Calculations on Ti4Ta2Mo in P-1 with r2SCAN yield a nearest neighbours (Ti–Mo) of 2.63 Å and a nearest neighbours (Ta–Mo) of 2.73 Å.

With r2SCAN, we obtain for MnIrGa in Pnma, no. 62 a nearest neighbours (Ir–Ga) of 2.52 Å and a nearest neighbours (Mn–Ga) of 2.67 Å.

Calculations on PdZr<sub>6</sub>Cl<sub>15</sub> in Im-3m, no. 229 with r2SCAN+rVV10 yield a nearest neighbours (Zr–Cl) of 2.56 Å and a nearest neighbours (Pd–Zr) of 2.57 Å.

With r2SCAN+U, we obtain for Fr2RbPuCl6 in Fm-3m a nearest neighbours (Pu–Cl) of 2.71 Å, a nearest neighbours (Rb–Cl) of 3.10 Å and a nearest neighbours (Fr–Cl) of 4.12 Å.